Calculated properties

A pair made of C substituting for Si and Mg substituting for Si in beta-Si$_{3}$N$_{4}$ was studied in PBE0 (remark: some electrons of C_Si–Mg_Si(-4) may be the host's own; C_Si–Mg_Si(-4) may not be converged), where its transition level above valence band (-2/-4) equals 5.38 eV.
Within HSE06 hybrid DFT, a vacancy on the S sublattice in ordered CuAlSe$_{1.5}$S$_{0.5}$ (No. 5) is found to have a transition level above valence band (+2/0) of 0.38 eV, a transition level below conduction band (+2/0) of 2.08 eV, a transition level above valence band (0/-1) of 1.77 eV, a transition level below conduction band (0/-1) of 0.69 eV, a transition level above valence band (-1/-2) of 2.28 eV and a transition level below conduction band (-1/-2) of 0.18 eV.
F substituting for O in La$_{4}$Si$_{2}$O$_{7}$S$_{3}$ (No. 141) (Wyck. 32i, x/a = 0.12, y/b = 0.11, z/c = 0.04) was studied in HSE06 hybrid DFT, where its transition level above valence band (+1/-1) equals 3.09 eV and its transition level below conduction band (+1/-1) equals 0.65 eV.
Within HSE06 hybrid DFT, Dy substituting for Ba in cubic BaSnO$_{3}$ (No. 221) (remark: further charges may be stable; 4f levels left out) is found to have a transition level above valence band (+1/0) of 2.51 eV and a transition level below conduction band (+1/0) of 0.00 eV.